Computed values

NiCu3Ga2 (C2/m, #12) by DFT-r2SCAN => plasma energy ħω_p 6.29 eV, Fermi velocity vF (rms) 7.62 ×10⁵ m/s, λ × ρ0 9.74 ×10⁻¹⁶ Ω m², lowest Drude plasma frequency 5.43 eV, largest intraband plasma frequency 6.99 eV, ρλ product along the best axis 8.17 ×10⁻¹⁶ Ω m²